Computed values

Task: estimate the r²SCAN+U result for triclinic FePuF6 (P-1, #2).
Answer: spin polarisation at the Fermi level -100 %

Q: What does r²SCAN+U give for CuCoRhF6 (Pc)?
A: The spin polarisation at the Fermi level is -100 %.